Task: estimate the LAK result for TiSi (Cmmm).
Answer: unit cell volume 58.94 Å³ and number of atoms in the cell 4

Q: What does PBEsol give for V$_{4}$Co$_{4}$SiGe$_{3}$ (P$\bar{4}$3m)?
A: The unit cell volume is 159.7 Å³ and the number of formula units Z is 1.

Task: estimate the r2SCAN result for SrZnUO$_{5}$ (C2/c).
Answer: unit-cell volume (32 atoms) 494.7 Å³ and volume per atom 15.46 Å³

Q: What does MACE-MPA-0 (machine-learned potential) give for Ba$_{3}$La$_{6}$CoCu$_{2}$ (P$\bar{3}$1c)?
A: The unit-cell volume is 923.8 Å³ and the number of formula units Z is 2.

Task: estimate the PBE result for Ba$_{2}$Pd$_{4}$PSb$_{3}$ (P4mm).
Answer: cell volume V 250.1 Å³, number of formula units Z 1 and volume per atom 25.01 Å³

Task: estimate the r2SCAN result for Ba$_{2}$CuO$_{2}$(BO$_{3}$) (P2$_{1}$/m).
Answer: unit cell volume 276.1 Å³, number of atoms in the cell 18 and volume per atom 15.34 Å³

Task: estimate the r2SCAN result for CsCl-type LuPd (Pm-3m).
Answer: unit-cell volume 39.86 Å³, number of formula units Z 1 and volume per atom 19.93 Å³

Task: estimate the PBEsol result for KLaTe$_{2}$ (R$\bar{3}$m).
Answer: cell volume (hexagonal axes, Z = 3) 452.0 Å³ and volume per atom 37.67 Å³

Task: estimate the r2SCAN result for Sc$_{2}$NiAs (Amm2).
Answer: cell volume 141.4 Å³ and number of atoms in the cell 8

Task: estimate the r2SCAN result for LiRhSb (P4/nmm).
Answer: unit-cell volume 110.0 Å³ and number of formula units Z 2

Task: estimate the r2SCAN result for HfNi$_{7}$ (P$\bar{6}$m2) (remark: doubtful).
Answer: volume of the conventional unit cell (8 atoms) 92.83 Å³

Q: What does r²SCAN+rVV10 give for FePS (P2$_{1}$/c)?
A: The unit cell volume is 157.0 Å³ and the number of atoms in the cell is 12.

Task: estimate the PET-OMAD-S (machine-learned potential) result for TaW$_{3}$CN$_{3}$ (P4mm) (remark: doubtful: it relaxed to a cell whose proportions differ from the given one's by over 8%).
Answer: unit cell volume 83.71 Å³, number of atoms in the cell 8 and volume per atom 10.46 Å³

Q: What does SevenNet-l3i5 (machine-learned potential) give for GeSiO4 (R-3m)?
A: The volume of the conventional unit cell (hexagonal axes) is 689.7 Å³ and the number of formula units Z is 6.

Q: What does PET-OMat-S (machine-learned potential) give for HfNb2CN2 (P-3m1)?
A: The unit cell volume is 68.89 Å³ and the number of formula units Z is 1.

Q: What does HISS give for SrEuPt2Ge6 (Amm2)?
A: The unit-cell volume (Z = 2) is 402.8 Å³ and the volume per atom is 20.14 Å³.

Task: estimate the r2SCAN result for GdRhAl4Si2 (P4/mmm).
Answer: conventional cell volume (Z = 1) 140.4 Å³

Task: estimate the HSEsol result for MnNi5 (Cmmm).
Answer: conventional cell volume 131.6 Å³ and number of formula units Z 2

Task: estimate the r2SCAN result for LiMnCu$_{6}$ (Fm$\bar{3}$m).
Answer: conventional cell volume 384.3 Å³ and number of formula units Z 4

Q: What does WC give for InGaPAs (Cm)?
A: The unit cell volume is 393.1 Å³ and the number of formula units Z is 4.

Task: estimate the r2SCAN result for Hf2Co3Al (P-3m1).
Answer: conventional cell volume (Z = 2) 172.4 Å³

Task: estimate the r2SCAN result for SrRu2B2 (I4/mmm).
Answer: cell volume 167.5 Å³, number of atoms in the cell 10 and volume per atom 16.75 Å³

Q: What does HSEsol give for Pt$_{3}$Au$_{6}$ZnHg$_{2}$ (Cmm2)?
A: The unit cell volume (24 atoms) is 399.1 Å³.

Q: What does optB88-vdW give for Sn2S2SeTe (P3m1)?
A: The unit cell volume (6 atoms) is 162.5 Å³.